formula & symmetry & system & experiment & functional & remark & result \\
\hline
V5MoFe4 & P4/mmm, no. 123 & - & - & r²SCAN & - & reflectance at 450 nm 54 %; reflectance at 550 nm 54 %; reflectance at 633 nm 54 %; reflectance at 650 nm 53 % \\
Au (100) on SrSe (100) & - & - & - & r²SCAN+rVV10 & - & minimum atom–atom distance between film and substrate 2.68 Å; interface dipole potential step ΔV 1.85 eV \\
arsenic(III) selenide & R-3m, no. 166 & - & As2Se3 (amorphous): shear modulus = 8 GPa; As2Se3 (amorphous, glass): Young's modulus = 18.3 GPa & r²SCAN+D4 & - & G-modulus 24 GPa; Young's modulus E 60 GPa \\
rock salt strontium sulphide & Fm-3m, no. 225 & - & density = 3.643 g/cm³, bulk modulus = 58 GPa & r²SCAN+rVV10 & - & G-modulus 36.1 GPa; Young's modulus E 88.7 GPa; transverse contraction ratio 0.23; theoretical density 3.65 g/cc; B 54.4 GPa; universal elastic anisotropy index 0.56 \\
bismuth tribromide & C2/m, no. 12 & - & - & r²SCAN+rVV10 and r²SCAN & - & strongest IR peak position 95 cm^-1; band strength A of the most intense IR absorption 244 km/mol; total infrared absorption intensity 596 km/mol; maximum polar LO phonon wavenumber 186 cm^-1 \\
Y2Rh3Ir2B4 & Fmmm, no. 69 & - & - & r²SCAN & - & elastic stiffness C11 436 GPa; elastic stiffness C12 109 GPa; elastic stiffness C13 115 GPa; elastic stiffness C22 302 GPa; elastic stiffness C23 155 GPa; elastic stiffness C33 415 GPa \\
(110)-oriented ScTiPd2 surface & P4/mmm, no. 123 & 8.9 Å thin film & - & SOGGA & doubtful: it includes the strain energy of another functional's geometry & surface energy σ 1.54 J/m^2 \\
Li3CoMnGaMo2O8 & P2, no. 3 & - & - & r²SCAN+U & - & theoretical density 5.53 g/cc \\